formula	symmetry	method	K_0 [GPa]
Rh3MnTi4	P4/mmm	r²SCAN	205
LiNa2OCl	P4/mmm	GGA-PBEsol	41
ordered BaZr0.5Ti0.5N2	P4mm	r²SCAN	108
Zn2Na2O3	P4_32_12	r²SCAN	87
Sc2Pd4Sn3	P-3m1	r²SCAN	117
Pd4SrB	P6/mmm	r²SCAN	124
tetragonal aluminium sulfide	-	r²SCAN	79
perovskite-type VCdO3	-	r²SCAN	209
Ga4As3N	P-43m	r²SCAN	88
AgDySi	P-62m	r²SCAN	97
CsH2PO4	P21/m	LAK	27
In3PtSr3	C2/m	r²SCAN	38